DFT results

| Compound | System | Theory | min. optical phonon freq. at Γ (imag. as negative) [cm⁻¹] |
|---|---|---|---|
| NiAs-type IrSn | at 3 GPa | hybrid DFT (HSE06) | 111.9 |